Calculated properties

| compound | space group | system | method | remark | result | expt. |
|---|---|---|---|---|---|---|
| beta-Ga2O3 | C2/m | - | r²SCAN, harmonic | - | r2SCAN ratio of the top to the bottom of the first phonon gap (1 if gapless) 1; E_ZPE (r2SCAN) 73.2 meV atom⁻¹; DFT (r2SCAN) vibrational entropy at T = 298 K 85.0 J/(mol K) | standard entropy = 85 J/(mol K) (β, monoclinic) |
| ScInTe2 | R-3m | - | PET-OMAD-S (machine-learned potential) | - | wavenumber of the lowest-lying optical phonon at the Brillouin zone centre (negative if imaginary) 63.59 cm-1; coefficient of linear expansion at 300 K averaged over the three principal axes 20.64 ppm/K; α⊥c(300 K) 1.474 ppm/K; linear thermal expansion coefficient parallel to the c axis at 300 K 58.97 ppm/K; Grüneisen coefficient at a temperature of 300 K 1.577; constant-pressure heat capacity at 300 K 100.12 J/(mol K) | - |
| LaPdGe3 | P2/m | - | r2SCAN meta-GGA | - | formation energy relative to the convex hull 32 meV atom⁻¹; crystal binding energy relative to isolated atoms 4.61 eV atom⁻¹; D(EF) 0.32 per eV per atom; γ_band 3.75 mJ/(mol K²); crystallographic density Dx 7.34 g cm⁻³ | - |
| Ti3W2Zn | - | (110)-cut slab, film thickness ~9 Å | PBEsol+DMFT | - | Sommerfeld parameter γ 22.758 mJ/(mol K²) | - |
| Sc3Co2Ga9 | Immm | - | r2SCAN meta-GGA | - | formation energy relative to the convex hull 32 meV atom⁻¹; crystal binding energy relative to isolated atoms 3.85 eV atom⁻¹; D(EF) 0.19 per eV per atom; γ_band 6.4 mJ/(mol K²); crystallographic density Dx 6.63 g cm⁻³ | - |
| ordered BeSnAs1.5P0.5 | C2 | - | harmonic phonons in HSE06 (as a correction to r²SCAN's) | - | S_vib (298 K, HSE06) 107.2 J/(mol K); CV (298 K, harmonic, HSE06) 85.2 J/(mol K); first phononic band gap edge ratio ω_top/ω_bottom from HSE06 (1 when there is no gap) 1.19; HSE06 highest zone-center phonon frequency without the non-analytical correction 557 cm-1; largest imaginary phonon frequency (HSE06, given as negative, 0 if none) 0 cm-1; lowest ω_opt(Γ) from HSE06 (< 0 if imaginary) 89 cm-1 | - |
| Sr2Pt(OH)8 | P21/c | - | r2SCAN meta-GGA | - | Cv (T = 50 K) 48 J/(mol K); Cv (T = 100 K) 116 J/(mol K); Cv (T = 200 K) 213 J/(mol K); Cv (T = 298 K) 272 J/(mol K); Cv (T = 600 K) 355 J/(mol K); Cv (T = 1000 K) 397 J/(mol K) | - |
| SrScGa | P4/nmm | - | r2SCAN meta-GGA | - | formation energy relative to the convex hull 84 meV atom⁻¹; crystal binding energy relative to isolated atoms 3.28 eV atom⁻¹; D(EF) 0.45 per eV per atom; γ_band 3.18 mJ/(mol K²); crystallographic density Dx 3.99 g cm⁻³ | - |
| CuSiAsS | R3m | - | r2SCAN meta-GGA | - | wavenumber of the lowest-lying optical phonon at the Brillouin zone centre (negative if imaginary) 69.90 cm-1; coefficient of linear expansion at 300 K averaged over the three principal axes 8.226 ppm/K; α⊥c(300 K) 7.119 ppm/K; linear thermal expansion coefficient parallel to the c axis at 300 K 10.44 ppm/K; Grüneisen coefficient at a temperature of 300 K 1.097; constant-pressure heat capacity at 300 K 88.44 J/(mol K) | - |
| ordered Ta0.2Nb0.8Mo | P4/mmm | - | r2SCAN meta-GGA | - | formation energy relative to the convex hull 2 meV atom⁻¹; crystal binding energy relative to isolated atoms 6.33 eV atom⁻¹; D(EF) 0.58 per eV per atom; γ_band 2.72 mJ/(mol K²); crystallographic density Dx 10.3 g cm⁻³; formation energy E_f calculated with spin–orbit coupling (SOC) -0.144 eV atom⁻¹ | - |
| BaCo2(PO4)2 | P21/c | - | r²SCAN+U | - | Cv (T = 50 K) 55 J/(mol K); Cv (T = 100 K) 110 J/(mol K); Cv (T = 200 K) 182 J/(mol K); Cv (T = 298 K) 224 J/(mol K); Cv (T = 600 K) 285 J/(mol K); Cv (T = 1000 K) 308 J/(mol K) | - |
| α-NbPd3 | - | (110) in-plane biaxial strain of +3%, no out-of-plane cell relaxation | PBEsol+DMFT | - | Sommerfeld parameter γ 5.924 mJ/(mol K²) | - |
| glassy Si0.58Al0.3Zr0.12O1.85 | - | - | r²SCAN+rVV10 | a learned potential made the glass | vibrational entropy S_vib at 300 K 1.78 k_B per atom; phonon zero-point energy 96.3 meV atom⁻¹ | - |
| IrNi3 | P4/mmm | - | PBEsol+DMFT | - | Sommerfeld parameter γ 36.040 mJ/(mol K²) | - |
| BaMg2Ga | Cmcm | - | r2SCAN meta-GGA | - | formation energy relative to the convex hull 20 meV atom⁻¹; crystal binding energy relative to isolated atoms 2.34 eV atom⁻¹; D(EF) 0.58 per eV per atom; γ_band 5.52 mJ/(mol K²); crystallographic density Dx 3.62 g cm⁻³ | - |
| CuIn2S4 | I-4 | - | r2SCAN meta-GGA | - | formation energy relative to the convex hull 101 meV atom⁻¹; crystal binding energy relative to isolated atoms 3.47 eV atom⁻¹; D(EF) 0.75 per eV per atom; γ_band 12.32 mJ/(mol K²); crystallographic density Dx 4.27 g cm⁻³ | - |
| Sc4P3S | Pm-3m | - | r2SCAN meta-GGA | - | formation energy relative to the convex hull 4 meV atom⁻¹; crystal binding energy relative to isolated atoms 5.51 eV atom⁻¹; D(EF) 0.22 per eV per atom; γ_band 4.08 mJ/(mol K²); crystallographic density Dx 3.42 g cm⁻³ | - |
| TiTaWMo | Cmm2 | - | PBEsol+DMFT | - | Sommerfeld parameter γ 11.964 mJ/(mol K²) | - |
| PdAuZn6 | C2/m | - | r2SCAN meta-GGA | - | formation energy relative to the convex hull 61 meV atom⁻¹; crystal binding energy relative to isolated atoms 2.26 eV atom⁻¹; D(EF) 0.23 per eV per atom; γ_band 4.24 mJ/(mol K²); crystallographic density Dx 9.86 g cm⁻³; formation energy E_f calculated with spin–orbit coupling (SOC) -0.220 eV atom⁻¹ | - |
| Fe2Ni5Si | Pbam | - | r2SCAN meta-GGA | - | formation energy relative to the convex hull 78 meV atom⁻¹; crystal binding energy relative to isolated atoms 4.85 eV atom⁻¹; D(EF) 0.81 per eV per atom; γ_band 15.28 mJ/(mol K²); crystallographic density Dx 8.19 g cm⁻³ | - |
| La3Pd4Ga7 | C2/m | - | r2SCAN meta-GGA | - | formation energy relative to the convex hull 61 meV atom⁻¹; crystal binding energy relative to isolated atoms 4.23 eV atom⁻¹; D(EF) 0.45 per eV per atom; γ_band 15.0 mJ/(mol K²); crystallographic density Dx 8.02 g cm⁻³ | - |
| Ca3Co2Ga3 | C2/m | - | r2SCAN meta-GGA | - | formation energy relative to the convex hull 131 meV atom⁻¹; crystal binding energy relative to isolated atoms 3.30 eV atom⁻¹; D(EF) 0.44 per eV per atom; γ_band 8.40 mJ/(mol K²); crystallographic density Dx 4.37 g cm⁻³ | - |
| MnPd5In4 | P4/mmm | - | r2SCAN meta-GGA | - | formation energy relative to the convex hull 18 meV atom⁻¹; crystal binding energy relative to isolated atoms 3.88 eV atom⁻¹; D(EF) 0.35 per eV per atom; γ_band 8.3 mJ/(mol K²); crystallographic density Dx 10.25 g cm⁻³ | - |
| BSi2As | I-42d | - | r2SCAN meta-GGA | - | wavenumber of the lowest-lying optical phonon at the Brillouin zone centre (negative if imaginary) 159.1 cm-1; coefficient of linear expansion at 300 K averaged over the three principal axes 3.926 ppm/K; Grüneisen coefficient at a temperature of 300 K 0.709; constant-pressure heat capacity at 300 K 74.28 J/(mol K); entropy at 298.15 K 69.36 J/(mol K) | - |